Simulation summary

Sr2CuAu3Al4 (P-4m2, #115) by r2SCAN => product of resistivity and electron mean free path along the least favourable axis 29.6 ×10⁻¹⁶ Ω m²
BaNiCuZn (R3m, #160) by r2SCAN => product of resistivity and electron mean free path along the least favourable axis 37.1 ×10⁻¹⁶ Ω m²